First-principles data

Within r²SCAN+rVV10, a film of cubic Ti2C(110) on rhombohedral RbDyS2(10-14) is found to have a d_min (film–substrate) of 2.37 Å and an interface dipole potential of 0.85 eV.

a film of cubic SrMg(110) on cubic ZnS(110) was studied in r²SCAN+rVV10, where its d_min (film–substrate) equals 2.51 Å and its interface dipole potential equals -1.97 eV.

I41md NbP(103) on C2/m Al2O3(100) was studied in r²SCAN+rVV10, where its d_min (film–substrate) equals 2.92 Å and its interface dipole potential equals 0.33 eV.

Within r²SCAN+rVV10, Cmcm CrB(010) on R3m InGaZnO4(11-20) is found to have a d_min (film–substrate) of 1.90 Å and an interface dipole potential of 0.11 eV.

Fd-3m TiW(110) [bcc (110)] on P6/mmm Li3N(10-10) was studied in r²SCAN+rVV10, where its d_min (film–substrate) equals 1.97 Å and its interface dipole potential equals 3.24 eV.

a film of hexagonal Ti(10-10) on rock-salt MgO(100) was studied in r²SCAN+rVV10, where its d_min (film–substrate) equals 2.09 Å and its interface dipole potential equals 2.05 eV.

a film of tetragonal TiAlN2(001) [rock salt (100)] on tetragonal NbP(001) was studied in r²SCAN+rVV10, where its d_min (film–substrate) equals 2.48 Å.

Within r²SCAN+rVV10, a film of tetragonal WSi2(001) on tetragonal NbAs(001) is found to have a d_min (film–substrate) of 2.39 Å.

Within r²SCAN+rVV10, a film of tetragonal MoSi2(001) on cubic MnO(100) is found to have a d_min (film–substrate) of 1.83 Å and an interface dipole potential of 2.73 eV.

Within r²SCAN+rVV10, a film of cubic LaTe(100) on tetragonal InGaP2(001) [zincblende (100)] is found to have a d_min (film–substrate) of 2.89 Å and an interface dipole potential of -1.10 eV.

Within r²SCAN+rVV10, a film of cubic Y3Al5O12(110) on rhombohedral GeTe(11-20) is found to have a d_min (film–substrate) of 1.82 Å.

Within r²SCAN+rVV10, a film of rhombohedral Al2O3(01-12) on trigonal SiO2(01-11) is found to have a d_min (film–substrate) of 1.65 Å.

Within r²SCAN+rVV10, a film of fcc Al(100) on cubic BaSnO3(100), coincidence cell 2 is found to have a d_min (film–substrate) of 1.80 Å and an interface dipole potential of 0.578 eV.

Within r²SCAN+rVV10, a film of monoclinic Ga2O3(100) on cubic Si(100) is found to have a d_min (film–substrate) of 1.64 Å.

a film of cubic TiRu(110) on cubic Cu3NbS4(110) was studied in r²SCAN+rVV10, where its d_min (film–substrate) equals 2.38 Å.

I4/m Nb5Se4(110) on Cm B4C(010) was studied in r²SCAN+rVV10, where its d_min (film–substrate) equals 2.03 Å.

Within r²SCAN+rVV10, a film of hexagonal LaZn5(10-10) on monoclinic Co2Al9(101) is found to have a d_min (film–substrate) of 2.40 Å.

Within r²SCAN+rVV10, a film of orthorhombic PtSi(101) on cubic TmMg(110) is found to have a d_min (film–substrate) of 2.62 Å and a contact potential difference Φ(PtSi) − Φ(TmMg) of 1.20 eV.

Within r²SCAN+rVV10, a film of Chevrel-phase Mo3Te4(01-12) on cubic PbS(110) is found to have a d_min (film–substrate) of 2.66 Å and an interface dipole potential of 0.83 eV.

a film of cubic Mo3Ga(100) on orthorhombic Ca3VN3(100) was studied in r²SCAN+rVV10, where its d_min (film–substrate) equals 1.99 Å and its interface dipole potential equals 2.14 eV.

a film of hexagonal Ta2GaC(0001) on rhombohedral RbHoO2(0001) was studied in r²SCAN+rVV10, where its d_min (film–substrate) equals 3.99 Å and its interface dipole potential equals 3.73 eV.

a film of hexagonal YGa2(10-11) on monoclinic As2S3(010) was studied in r²SCAN+rVV10, where its d_min (film–substrate) equals 2.36 Å and its interface dipole potential equals -0.62 eV.

a film of tetragonal TaO2(100) on cubic GaAs(110) was studied in r²SCAN+rVV10, where its d_min (film–substrate) equals 1.98 Å.

Within r²SCAN+rVV10, a film of cubic C(100) on rhombohedral LaAlO3(01-12) is found to have a d_min (film–substrate) of 1.24 Å.